Computed values

chalcopyrite ZnGeP2 in I-42d | r²SCAN+rVV10 with independent particles and HSE06's gap | spread of the absorption onset energy E_onset between polarisations: 0.07 eV | electronic contribution to the relative permittivity at the independent-particle level: 9.93 | photovoltaic efficiency limit for an absorber thickness of 500 nm: 9.6 % | α(589 nm): 0.00 per μm; vs lab value: electronic permittivity 10.07 (chalcopyrite)